Formula & Space group & System & Functional & Result \\
\hline
orthorhombic lanthanum metaphosphate (LaP$_3$O$_9$) & C222$_1$, No. 20 & - & r2SCAN & bulk modulus 69 GPa \\
Ba2NpRuO6 & Fm-3m & - & r²SCAN+U & calculated band gap with spin-orbit coupling 0.00 eV \\
monoclinic ordered In$_{0.5}$Ga$_{1.5}$O$_3$ & Cm, No. 8 & valence-band holes & r²SCAN + SOC & Seebeck coefficient at 300 K (doping 1e+18 per cm³) 707 μV/K; Seebeck coefficient at 300 K (doping 1e+19 per cm³) 509 μV/K; Seebeck coefficient at 300 K (doping 1e+20 per cm³) 311 μV/K; Seebeck coefficient at 300 K (doping 1e+21 per cm³) 117 μV/K \\
monoclinic Fe$_3$Ni$_6$Ge & P2$_1$/m, No. 11 & - & r2SCAN & states at the Fermi level per eV per atom of its element (Fe 3d) 0.61; states at the Fermi level per eV per atom of its element (Ni 3d) 0.56; states at the Fermi level per eV per atom of its element (Ge 4s) 0.055; states at the Fermi level per eV per atom of its element (Ge 4p) 0.25 \\